First-principles data

Y4SbSe3 [R-3m] / DFT-r2SCAN / cell volume (hexagonal axes) 608.2 Å³ / number of formula units Z 3
Pd3S [Cmcm] / BEEF-vdW / unit cell volume (16 atoms) 263.0 Å³
delafossite ScCuO2 [R-3m] / CHGNet 0.3.0 (machine-learned potential) / unit cell volume (hexagonal axes) 156.4 Å³ / number of formula units Z 3
Zr2NbC2 [C2/c] / r²SCAN+SOC / unit cell volume 298.1 Å³ / number of atoms in the cell 20
SrCa2P2 [P-3m1] / HSEsol / unit cell volume 139.4 Å³ / number of atoms in the cell 5
CaPbCl4 [P4/mmm] / r²SCAN-L / unit cell volume 159.1 Å³ / number of atoms in the cell 6
Y2Ni5Zn5 [Pmmm] / DFT-r2SCAN / cell volume (Z = 1) 176.4 Å³ / volume per atom 14.70 Å³
CrCo4Si2 [Pnma] / DFT-PBE / volume of the unit cell (28 atoms) 305.8 Å³